Computed values

1. Ba₃NiP₂O (P4/mmm): PET-OMat-S (machine-learned potential) cell volume V 210.6 Å³, number of atoms in the cell 7, volume per atom 30.08 Å³
2. MnV2O4 (Fd-3m): rev-vdW-DF2 cell volume V (Z = 8) 594.7 Å³